DFT results

sodium thallium scandium fluoride (NaTl2Sc3F12) (R-3m); r2SCAN meta-GGA; energy above hull 47 meV/atom; cohesive energy 5.13 eV/atom; density 4.21 g/cm³; formation energy with spin-orbit coupling -3.564 eV/atom
scandium bismuth oxide (ScBiO3) (R-3); SCAN (remark: doubtful: it includes the strain energy of another functional's geometry); energy of formation -2.5 eV per atom
thallium cobalt vanadium sulfide (TlCoVS3) (P2_1/m); r2SCAN meta-GGA; energy of formation -0.8 eV per atom
niobium molybdenum nitride (Nb3MoN4) (P-6m2), boron-on-nitrogen substitution (B(N)) (next to 6 Nb), 1 out of 16; MS1; density of states within about 0.4 eV of the Fermi level 0.345 states/eV per atom
GeTa2O6 (Cc); r2SCAN meta-GGA; bulk over shear modulus 1.71; longitudinal sound speed 5.33 km/s; transverse sound speed 3.06 km/s; mean sound speed 3.40 km/s; Debye temperature 434 K; minimum lattice thermal conductivity 1.2 W/(m K)
intermetallic BaRh2Sn (P6_3/mmc); MACE-MPA-0 (machine-learned potential); volume 25 Å³ per atom
silver magnesium chloride (AgMgCl4) (P2_1/c); r²SCAN+rVV10; volume 23 Å³ per atom
non-crystalline Nb0.5La0.35Hf0.15O2.075; r²SCAN+rVV10 (remark: a learned potential made the glass); harmonic heat capacity (100 K) 0.171 J/(g K); harmonic heat capacity (150 K) 0.249 J/(g K); harmonic heat capacity (200 K) 0.307 J/(g K); harmonic heat capacity (250 K) 0.350 J/(g K); harmonic heat capacity (300 K) 0.381 J/(g K); harmonic heat capacity (400 K) 0.421 J/(g K)
carbon replacing silicon at the interface between NiSi2(001) and Si(001), sheet concentration of 1.69×10¹⁴ atoms/cm²; HSE06 hybrid DFT (remark: another sort of site lies lower; an idealized interface; the same calculation in r2SCAN failed its lab check); electron barrier 0.48 eV; hole barrier 0.67 eV
intermetallic Pt4Ni3Sn (I4/mmm), ferromagnetic; HSE06 hybrid DFT; calculated band gap 0.0 eV
intermetallic La4CuIn (C2/c); r2SCAN meta-GGA; permittivity at 633 nm (ε1) -10; permittivity at 633 nm (ε2) 21
Hg4ZnTe5 (R3m); r²SCAN with spin–orbit coupling (remark: The undoped crystal's own electrons and holes change the coefficient by 10 μV/K or more up to 10¹⁹ per cm³ at 300 K, up to 10¹⁹ at 600 K and up to 10²⁰ at 900 K, and the second set's often at heavier doping and lower temperature too. Those values, of which some even have their sign reversed, hang on the overlap, and on giving electrons and holes the same relaxation time. r2SCAN can close a real gap); undoped Seebeck coefficient with scattering by density of states (300 K) -103 μV/K; undoped Seebeck coefficient with scattering by density of states (600 K) -85 μV/K; undoped Seebeck coefficient with scattering by density of states (900 K) -73 μV/K
palladium monoantimonide (P2_1/m); r2SCAN meta-GGA; electrons per atom (filled shells, Pd 4d) 9.3; band centre from the Fermi level (filled shells, Pd 4d) -3.52 eV; electrons per atom (filled shells, Sb 5s) 1.7; band centre from the Fermi level (filled shells, Sb 5s) -9.45 eV; electrons per atom (filled shells, Sb 5p) 3.2; band centre from the Fermi level (filled shells, Sb 5p) -3.74 eV
a-SiO2/a-HfO2 heterostructure with a ternary oxide interlayer of 75 cation% Nb and 25 cation% Al; r2SCAN meta-GGA (remark: a learned potential made the glass); threshold shift -0.023 V; added thickness 3.06 Å; energy per cation from its crystalline oxide 0.061 eV
wurtzite cadmium monosulfide, chlorine-on-sulfur substitution (Cl(S)), in the growth regime where the defect forms most readily; r²SCAN+rVV10 with HSE06 band edges (remark: further charges may be stable); formation energy with Fermi level at valence band top (charge +1) -1.29 eV; formation energy with Fermi level at valence band top (charge 0) 0.91 eV
intermetallic Pd5Al3 (Cmmm); DFT (PBEsol); lowest optical phonon at the zone centre (negative if imaginary) 79.10 cm⁻¹; electron-phonon coupling constant λ 0.326; electrons' mean free path at 300 K 10.53 nm
strontium silver antimonide (SrAg4Sb2) (R-3m), neutral antimony vacancy defect (v(Sb)), at the Sb-rich extreme; r2SCAN meta-GGA (remark: ends as Ag on Sb's site beside a vacancy of Ag); defect formation energy 1.5 eV
intermetallic Y3Pd3Ga8 (Immm); r2SCAN meta-GGA; absorption of a small sphere in water (400 to 700 nm) 12 μm²/μm³; absorption of a small sphere in water (700 to 1350 nm) 3.6 μm²/μm³
ordered CuAlSe0.5S1.5 (C2), fluorine-on-sulfur substitution (F(S)), 4c position, (x, y, z) = (0.25, 0.27, 0.74); HSE06 hybrid DFT; transition level above valence band (+1/-1) 2.00 eV; transition level below conduction band (+1/-1) 0.85 eV
SnO(SO4) (C2/c); r2SCAN meta-GGA; static permittivity 8
Fe3Al2 (Fdd2), (010) surface, 6.1 Å film; DFT (PBEsol); mean distance to the nearest neighbour 2.363 Å; distance between the film's outermost nuclei 5.220 Å; shortest distance between two atoms 2.236 Å
intermetallic CuInSn (P4/nmm), (100) face, film 4.5 angstroms in thickness; DFT (PBEsol) (remark: doubtful); density of states within about 0.2 eV of the Fermi level 0.378 states/eV per atom
C15H20Cl2NRh (P2_1/m); r²SCAN with spin–orbit coupling; valence spin splitting 0.00 meV; valence spin splitting coefficient α 0.00 eV Å; conduction spin splitting 0.00 meV; conduction spin splitting coefficient α 0.00 eV Å
potassium yttrium niobium fluoride (KYNb6F18) (R3); r²SCAN shifted to the HSE06 gap; calculated onset above band gap 0.00 eV; onset of direct absorption at 10 per μm 2.23 eV; direct absorption at 589 nm 0.00 per μm; efficiency of an ideal solar cell 0.5 μm thick by direct absorption 9.2 %